DFT results

We ran r²SCAN on InGeTe2 (P4/mmm) and found that its total magnetic moment is 0.00 μB/formula unit.

We ran r²SCAN+rVV10 on Sr8Sb5I (I-4) and found that its net magnetic moment is 0.00 μB per formula unit.

We ran r²SCAN on Ta5B6 (Cmmm) and found that its magnetic moment per formula unit is 0.00 μB.

When Ag2ZnBr2Cl2 (F-43m) is calculated with r²SCAN, the magnetic moment per formula unit is 0.00 μB.

When Hf3SbN3 (C2/m) is calculated with r²SCAN, the magnetic moment is 0.00 μB per formula unit.

When Fe2Al3 (P-3m1) is calculated with GGA-PBEsol, the net moment per formula unit is 0.00 μB.

When Ni5SnSe2 (I4/mmm) is calculated with GGA-PBEsol, the total magnetic moment is 0.00 μB/formula unit.

When K2Zr2Sn2O7 (P-3) is calculated with r²SCAN, the total spin moment is 0.00 μB per formula unit.

When Y3CoO6 (Cmc21) is calculated with r²SCANh, the magnetic moment is 4.0 μB per formula unit.

We ran RPBE on ScCo6InN2 (P4/mmm) (remark: another spin order may be lower) and found that its magnetic moment is 5.66 μB/formula unit.

We ran vdW-DF-cx on TlNiRhCl6 (P-31m) (remark: another spin order may be lower) and found that its magnetic moment is 2.00 μB/formula unit.

We ran GGA-PBEsol on InNbS2 (P-6m2) and found that its net magnetic moment is 0.00 μB/formula unit.